First-principles data

Task: estimate the r²SCAN result for Sc$_{3}$ZrZn$_{2}$ in P4/mmm.
Answer: net magnetic moment μ 0.00 μ_B/atom

Task: estimate the HSE06 result for orthorhombic dicalcium silicide.
Answer: net magnetic moment μ 0.00 μ_B/atom

Task: estimate the r²SCAN result for MnCu$_{5}$Al$_{2}$ in P4/mmm.
Answer: net magnetic moment μ 0.00 μ_B/atom

Task: estimate the r²SCAN result for Ba3Ga4 in Immm.
Answer: net magnetic moment μ 0.04 μ_B/atom